1. triclinic Rb2Hg3Se4 (space group No. 2): r²SCAN+rVV10 density-of-states mass of the electrons 0.22 mₑ, electron mass in the lightest direction 0.18 mₑ, electron mass in the heaviest direction 0.31 mₑ, electrons' distance to the next band at their edge 0.54 eV, density-of-states mass of the holes 2.54 mₑ, hole mass in the lightest direction 0.45 mₑ
2. trigonal Pb4Se3Cl2 (space group No. 164): r²SCAN+rVV10 density-of-states mass of the electrons 0.37 mₑ, electron mass in the lightest direction 0.19 mₑ, electron mass in the heaviest direction 2.42 mₑ, electrons' distance to the next band at their edge 0.90 eV, density-of-states mass of the holes 0.65 mₑ, hole mass in the lightest direction 0.38 mₑ